DFT results

Task: estimate the r²SCAN result for Zr₆Sb₂P in P6̄2m.
Answer: stiffness matrix element C11 188 GPa, stiffness matrix element C12 98.3 GPa, stiffness matrix element C13 94.6 GPa, stiffness matrix element C33 180 GPa and stiffness matrix element C44 74.7 GPa

Q: What does r2SCAN+D3(BJ)-ATM give for the neutral V_Al defect in La₃CuAl₃Si₂ in P31m (27-atom cell)?
A: The density of states N(E) averaged over approximately E_F ± 0.4 eV is 0.442 states/eV per atom.